Calculated properties

r2SCAN+rVV10 predicts that CsPbTbCl6 [P312] has an average electron effective mass of 2.70 m0.

r2SCAN+U+rVV10 gives CrF5 [C2/c] an average electron effective mass of 6.20 m0.

r2SCAN gives BaAgN [C2/c, monoclinic] an average electron effective mass of 0.30 m0.

r2SCAN+D4+SOC predicts that NaCu₂PSe₄ [I4̄2m, tetragonal] has an average electron effective mass of 0.19 m0.